Holes in Cu3AuS2 (space group P1) was studied in r2SCAN + spin-orbit coupling (remark: The undoped crystal's own electrons and holes change the coefficient by 10 μV/K or more up to 10¹⁸ per cm³ at 600 K and up to 10¹⁹ at 900 K, and the second set's often at heavier doping and lower temperature too. Those values, of which some even have their sign reversed, hang on the gap, and on giving electrons and holes the same relaxation time. r2SCAN usually makes a gap too narrow. HSE06 gives these bands a gap of 1.12 eV), where its highest power factor normalised by the relaxation time at 300 K equals 4.4 ×10¹⁰ W/(m K² s), its highest power factor normalised by the relaxation time at 600 K equals 16 ×10¹⁰ W/(m K² s) and its highest power factor normalised by the relaxation time at 900 K equals 32 ×10¹⁰ W/(m K² s).